Simulation summary

triclinic CaI4 (No. 2) by r²SCAN+rVV10 → volume of the unit cell 398.3 Å³, number of formula units Z 2, volume per atom 39.83 Å³
chalcopyrite copper indium selenide by r2SCAN → cell volume 393.1 Å³, number of atoms in the cell 16